When the As₆Ca₆Cu₅Ir(112̄2) surface (P6̄2m) is calculated with RPBE, the DFT-RPBE adsorption energy E_ads of C is 2.14 eV.